| Compound | Space group | System | measured | Theory | Result |
|---|---|---|---|---|---|
| Ce2Rh3Bi5 | Cmc21 | - | - | r2SCAN | shortest Rh–Bi bond length 2.72 Å; shortest Ce–Rh bond length 2.74 Å; shortest Ce–Bi bond length 3.28 Å |
| CaAgF₄ | I4/mcm | - | - | r2SCAN | energy above the ground-state hull 0.0 meV atom⁻¹; cohesive energy per atom 4.21 eV/atom; ρ_calc 4.54 g cm⁻³ |
| WCo₇Rh | Imm2 | - | - | MACE-MPA-0 (machine-learned potential) | VRH shear modulus G 118.2 GPa; Young's modulus (Voigt–Reuss–Hill average) 300.6 GPa; Γ-point frequency of the computational cell's topmost phonon branch 241.3 cm⁻¹; polycrystalline Poisson's ratio ν (Hill average) 0.272; longitudinal acoustic velocity (polycrystalline average) 5.851 km s⁻¹; transverse acoustic velocity v_T in polycrystalline form 3.275 km s⁻¹ |
| Au₃NbTe₂Se₂ | Cmm2 | - | - | r2SCAN and r2SCAN+rVV10 | maximum Pockels coefficient r_max 2.46 pm/V; (n³r)_max 67.2 pm/V; maximum n³r/ε with ε along the applied field 6.73 pm/V |
| ordered Sr₁.₂₅Ca₀.₇₅Si | Pm | valence-band holes | - | HSE06+SOC | Seebeck coefficient α for a doping density of 1e+18/cm³ at 600 K 630 μV/K; Seebeck coefficient α for a doping density of 1e+19/cm³ at 600 K 434 μV/K; Seebeck coefficient α for a doping density of 1e+20/cm³ at 600 K 245 μV/K; Seebeck coefficient α for a doping density of 1e+21/cm³ at 600 K 95 μV/K |
| Cs₂CrIF₆ | I4/mmm | - | - | r2SCAN+U | average Bader charge of Cs 0.92 e; average Bader charge of Cr 2.05 e; average Bader charge of I 0.71 e; average Bader charge of F -0.77 e |
| Fe2CoGa | F-43m | - | Fe2CoGa (L2_1, Fm-3m): saturation moment per atom = 1.27 μB | r2SCAN | net magnetic moment μ 1.6 μ_B/atom |
| palladium | R3̄m | - | Pd (Fm-3m): resistivity = 10.7 μΩ cm (293 K) | PBEsol | bulk resistivity at room temperature 15 μΩ-cm |